Calculated properties

Q: What does r2SCAN+U give for Mg2Mo3O8 (P63mc)?
A: The average self-force constant of Mg is 182 N/m, the average self-force constant of Mo is 593 N/m and the average self-force constant of O is 250 N/m.

Task: estimate the r2SCAN with HSE06 band edges result for Cl_{O} in brannerite-type zinc metavanadate (C2/m, monoclinic) (crystallographic site 4i, (x, y, z) = (0.35, 0, 0.89)).
Answer: zero-phonon line (ZPL) for hole capture at q = 0 2.41 eV, Franck-Condon shift d_FC for capture of a hole by a center of charge 0 0.43 eV, mean phonon energy ħω for hole capture at q = 0 90 meV, lower limit of the Huang-Rhys parameter for hole capture at q = 0 4.8, classical activation energy for non-radiative capture of a hole by the defect with charge 0 2.28 eV and free-to-bound emission peak (radiative hole capture, initial q = 0) 1.98 eV

Q: What does r2SCAN+rVV10 give for MnN4H8Cl2 (C2/m)?
A: The average self-force constant of Mn is 121 N/m, the average self-force constant of N is 753 N/m, the average self-force constant of H is 271 N/m and the average self-force constant of Cl is 44 N/m.

Q: What does r2SCAN with spin–orbit coupling give for electrons in alpha-KNO3 (Pnma)?
A: The thermopower at 600 K for a doping level of 1e+18 cm⁻³ is -686 uV/K, the thermopower at 600 K for a doping level of 1e+19 cm⁻³ is -488 uV/K, the thermopower at 600 K for a doping level of 1e+20 cm⁻³ is -293 uV/K and the thermopower at 600 K for a doping level of 1e+21 cm⁻³ is -123 uV/K.

Experiment gives unstrained Al2TiO5 (Cmcm) a refractive index of 2.025 (at 589 nm, least principal value).
Q: What does HSE06+BSE give for beta-aluminum titanate (under biaxial strain of +2.4% in the (001) plane)?
A: The exciton binding energy (lowest direct state) is 1.177 eV, the lowest optically allowed excitonic transition energy is 3.714 eV and the index of refraction n at a wavelength of 589 nm accounting for electron-hole attraction is 2.063.

Task: estimate the DFT (PBEsol) result for tetragonal Th4N4I3Br (I4mm, tetragonal).
Answer: elastic stiffness constant C13 9.65 GPa, elastic stiffness constant C33 11.85 GPa, elastic stiffness constant C44 9.55 GPa, Poisson's ratio (Hill) 0.177, polycrystalline longitudinal sound velocity 2.719 km s⁻¹ and transverse sound velocity v_t of the polycrystalline aggregate 1.703 km s⁻¹

Q: What does r2SCAN meta-GGA give for a tetragonal SnCo13La6(001) slab (I4/mcm, tetragonal) (a half-occupied layer of Sn termination above 2 La)?
A: The γ_surf is 0.94 J/m².

Task: estimate the r2SCAN+rVV10 result for cubic AgEuFr2Br6 (Fm-3m, cubic).
Answer: calculated band gap in the semiconducting spin channel 4.07 eV